{"compound": "La-Cu-Al compound La₂CuAl", "space_group": "P4/mmm", "method": "DFT-PBE", "volume of the unit cell [Å³]": 104.0, "number of formula units Z": 1, "volume per atom [Å³]": 26.00}
{"compound": "indium monosulfide", "space_group": "C2/m", "method": "PBE+D3(BJ)", "conventional cell volume [Å³]": 183.9, "number of formula units Z": 4, "volume per atom [Å³]": 22.98}
{"compound": "Sr₆N₃Cl₂F", "space_group": "P3̄m1", "method": "DFT (r2SCAN)", "unit cell volume [Å³]": 259.0, "number of atoms in the cell": 12}
{"compound": "cesium tantalum bromide CsTaBr₃", "space_group": "P6₃/mmc", "method": "PET-MAD-S 1.6 (machine-learned potential)", "conventional cell volume (10 atoms) [Å³]": 313.1}
{"compound": "Cu₂HgGeS₃Se", "space_group": "Cm", "method": "DFT-PBEsol", "unit cell volume (Z = 2) [Å³]": 323.8, "volume per atom [Å³]": 20.24}
{"compound": "Hf-Rh-Ag compound Hf₄RhAg", "space_group": "P4/mmm", "method": "DFT-PBEsol", "cell volume V (Z = 1) [Å³]": 114.6}
{"compound": "potassium erbium selenide KErSe₂", "space_group": "R3̄m", "method": "r²SCAN+rVV10", "unit cell volume (hexagonal axes) [Å³]": 334.4, "number of atoms in the cell": 12}
{"compound": "Mg2AlSbO6", "space_group": "R3", "method": "DFT (r2SCAN)", "conventional cell volume (hexagonal axes, 30 atoms) [Å³]": 306.6}
{"compound": "MnIr2Al4", "space_group": "R-3m", "method": "DFT (r2SCAN)", "cell volume V (hexagonal axes, 21 atoms) [Å³]": 313.1}
{"compound": "barium calcium selenide Ba₂CaSe₃", "space_group": "P3̄m1", "method": "DFT (LDA)", "cell volume (6 atoms) [Å³]": 184.8}
{"compound": "lead fluoride", "space_group": "Fm3̄m", "method": "DFT-PBEsol", "volume of the unit cell (12 atoms) [Å³]": 204.6}
{"compound": "calcium platinum copper silicide CaPtCuSi₂", "space_group": "I4̄m2", "method": "DFT (LDA)", "conventional cell volume (Z = 2) [Å³]": 161.3}
{"compound": "Sr5P2O2", "space_group": "Pbcm", "method": "DFT (r2SCAN)", "unit cell volume [Å³]": 892.1, "number of formula units Z": 4}
{"compound": "Cu2ZnSnTe3Se", "space_group": "Cm", "method": "hybrid DFT (HSE06)", "volume of the conventional unit cell [Å³]": 440.6, "number of atoms in the cell": 16}
{"compound": "indium gallium nitride InGaN₂", "space_group": "R3̄m", "method": "PET-OMat-S (machine-learned potential)", "unit cell volume (hexagonal axes) [Å³]": 137.0, "number of formula units Z": 3}
{"compound": "Ba-Tl compound BaTl₂", "space_group": "P6/mmm", "method": "DFT (r2SCAN)", "conventional cell volume [Å³]": 105.1, "number of formula units Z": 1}
{"compound": "TlInCl4Br2", "space_group": "P1", "method": "HSE06+D3", "unit cell volume (Z = 1) [Å³]": 242.4}
{"compound": "Cu-Zn compound Cu₃Zn₅", "space_group": "Cmmm", "method": "r²SCAN+SOC", "volume of the conventional unit cell (Z = 2) [Å³]": 204.3}
{"compound": "K2TiS3", "space_group": "Cmcm", "method": "r²SCAN+rVV10", "unit-cell volume (Z = 4) [Å³]": 622.8, "volume per atom [Å³]": 25.95}
{"compound": "Eu-Mg-In compound EuMg₆In₂", "space_group": "P4/mmm", "method": "DFT-PBEsol", "conventional cell volume [Å³]": 222.1, "number of atoms in the cell": 9, "volume per atom [Å³]": 24.68}
{"compound": "zirconium nitride Zr₂N", "space_group": "P4₂/mnm", "method": "PET-OMat-S (machine-learned potential)", "cell volume V (Z = 2) [Å³]": 96.99}
{"compound": "KCu4Se3", "space_group": "P4/mmm", "method": "r²SCAN+rVV10", "unit cell volume (8 atoms) [Å³]": 151.8}
{"compound": "Hg₂Sn₂AsSb₃", "space_group": "Amm2", "method": "SevenNet-l3i5 (machine-learned potential)", "volume of the unit cell (32 atoms) [Å³]": 1111, "volume per atom [Å³]": 34.73}
{"compound": "C16H13NO6W", "space_group": "P-1", "method": "r²SCAN+rVV10", "cell volume [Å³]": 778.5, "number of formula units Z": 2}
{"compound": "Zr₄N₂AsSb", "space_group": "P6̄m2", "method": "mBEEF", "unit cell volume (8 atoms) [Å³]": 130.9, "volume per atom [Å³]": 16.36}
{"compound": "BaPtH6", "space_group": "R-3m", "method": "r²SCAN+rVV10", "cell volume V (hexagonal axes) [Å³]": 284.2, "number of atoms in the cell": 24}
{"compound": "orthorhombic TiNiSi", "space_group": "Pnma", "method": "DFT (r2SCAN)", "unit cell volume (Z = 4) [Å³]": 155.5, "volume per atom [Å³]": 12.96}
{"compound": "Ba-Cd-Au-Zn compound BaCdAu₂Zn", "space_group": "F222", "method": "HISS", "volume of the unit cell (Z = 4) [Å³]": 497.7, "volume per atom [Å³]": 24.89}
{"compound": "sodium yttrium bromide", "space_group": "Fddd", "method": "r²SCAN+rVV10", "unit cell volume [Å³]": 2405, "number of formula units Z": 8, "volume per atom [Å³]": 30.06}
{"compound": "Ba6IrPt2Au", "space_group": "R3", "method": "DFT (r2SCAN)", "unit cell volume (hexagonal axes) [Å³]": 1184, "number of atoms in the cell": 30}
{"compound": "Co₂O₂(SO₄)·3H₂O", "space_group": "C2/c", "method": "r²SCAN+rVV10", "conventional cell volume (144 atoms) [Å³]": 1178}
{"compound": "LiGeNO", "space_group": "Pmmn", "method": "DFT-PBEsol", "unit cell volume (8 atoms) [Å³]": 69.72}